Simulation summary

triclinic C28H26Mn2N4O10 (No. 2) was studied in r²SCAN+rVV10, where its second-order elastic constant C24 equals -1.7 GPa, its second-order elastic constant C25 equals 5.9 GPa, its second-order elastic constant C26 equals -7.6 GPa, its second-order elastic constant C34 equals -1.1 GPa, its second-order elastic constant C35 equals 6.4 GPa and its second-order elastic constant C36 equals -2.6 GPa.
Within r²SCAN, LiBa2Si3 (Fddd) is found to have a second-order elastic constant C11 of 94.3 GPa, a second-order elastic constant C12 of 20.0 GPa, a second-order elastic constant C13 of 20.3 GPa, a second-order elastic constant C22 of 92.3 GPa, a second-order elastic constant C23 of 20.7 GPa and a second-order elastic constant C33 of 73.0 GPa.
Within r²SCAN+U, monoclinic CrNa4O6Sb (No. 5) is found to have a second-order elastic constant C46 of 6.0 GPa.
Within r²SCAN, tetragonal Ge2Pd2Y (No. 139) is found to have a second-order elastic constant C11 of 176 GPa, a second-order elastic constant C12 of 72.0 GPa, a second-order elastic constant C13 of 111 GPa, a second-order elastic constant C33 of 190 GPa, a second-order elastic constant C44 of 47.2 GPa and a second-order elastic constant C66 of 29.0 GPa.
trigonal Cd2EuSb2 (No. 164) was studied in r²SCAN+rVV10, where its second-order elastic constant C11 equals 85.9 GPa, its second-order elastic constant C12 equals 32.0 GPa, its second-order elastic constant C13 equals 28.1 GPa, its second-order elastic constant C33 equals 67.7 GPa, its second-order elastic constant C44 equals 16.9 GPa and its second-order elastic constant C14 equals 3.6 GPa.
Within r²SCAN, monoclinic GeMg4S6 (No. 9) is found to have a second-order elastic constant C44 of 21.7 GPa, a second-order elastic constant C55 of 22.2 GPa, a second-order elastic constant C66 of 22.1 GPa, a second-order elastic constant C15 of -3.7 GPa, a second-order elastic constant C25 of 0.1 GPa and a second-order elastic constant C35 of 0.5 GPa.
monoclinic AlCl4Li (No. 14) was studied in r²SCAN, where its second-order elastic constant C11 equals 30.7 GPa, its second-order elastic constant C12 equals 5.5 GPa, its second-order elastic constant C13 equals 7.6 GPa, its second-order elastic constant C22 equals 11.4 GPa, its second-order elastic constant C23 equals 4.8 GPa and its second-order elastic constant C33 equals 19.9 GPa.
Within r²SCAN+rVV10, orthorhombic I2Sr (No. 62) is found to have a second-order elastic constant C11 of 33.0 GPa, a second-order elastic constant C12 of 13.2 GPa, a second-order elastic constant C13 of 12.6 GPa, a second-order elastic constant C22 of 24.7 GPa, a second-order elastic constant C23 of 12.2 GPa and a second-order elastic constant C33 of 41.6 GPa.
Within r²SCAN, tetragonal CaRh2Y2 (No. 127) is found to have a second-order elastic constant C11 of 106 GPa, a second-order elastic constant C12 of 62.3 GPa, a second-order elastic constant C13 of 72.0 GPa, a second-order elastic constant C33 of 90.2 GPa, a second-order elastic constant C44 of 27.3 GPa and a second-order elastic constant C66 of 27.6 GPa.
Within r²SCAN+rVV10, triclinic C20H20Cl2CoN4O10 (No. 2) is found to have a second-order elastic constant C44 of 22.8 GPa, a second-order elastic constant C55 of 10.6 GPa, a second-order elastic constant C66 of 4.5 GPa, a second-order elastic constant C14 of 2.2 GPa, a second-order elastic constant C15 of 3.6 GPa and a second-order elastic constant C16 of 3.1 GPa.
tetragonal CuRh4Zn3 (No. 139) was studied in r²SCAN, where its second-order elastic constant C11 equals 327 GPa, its second-order elastic constant C12 equals 94.3 GPa, its second-order elastic constant C13 equals 174 GPa, its second-order elastic constant C33 equals 247 GPa, its second-order elastic constant C44 equals 118 GPa and its second-order elastic constant C66 equals 39.1 GPa.
Within r²SCAN, orthorhombic F3NbO (No. 19) is found to have a second-order elastic constant C44 of 36.9 GPa, a second-order elastic constant C55 of 35.6 GPa and a second-order elastic constant C66 of 26.9 GPa.